DFT results

formula	symmetry	method	result
tetragonal zirconium niobium oxide ZrNbO<sub>4</sub>	#115	GGA-PBE	unit cell volume 66.80 Å³; number of formula units Z 1
tetragonal RbHS	#87	HSE06	conventional cell volume 565.7 Å³; number of formula units Z 8
trigonal zirconium niobium aluminum carbide ZrNb<sub>3</sub>Al<sub>2</sub>C<sub>2</sub>	#156	r²SCAN	conventional cell volume (Z = 1) 121.3 Å³; volume per atom 15.16 Å³
tetragonal intermetallic Ti<sub>4</sub>IrPd<sub>3</sub>	#123	MACE-MPA-0 (machine-learned potential)	unit cell volume (Z = 1) 124.9 Å³
trigonal ordered Sn<sub>0.75</sub>Ge<sub>0.25</sub>O<sub>2</sub>	#156	MACE-MPA-0 (machine-learned potential)	unit cell volume (12 atoms) 331.9 Å³
tetragonal intermetallic ScCo<sub>2</sub>Sn	#123	r²SCAN	cell volume (Z = 1) 59.88 Å³
r-BS	#166	r2SCAN+rVV10	cell volume (hexagonal axes) 164.6 Å³; number of formula units Z 6
cubic Er<sub>3</sub>Sb<sub>5</sub>O<sub>12</sub>	#217	r²SCAN	conventional cell volume (Z = 4) 1226 Å³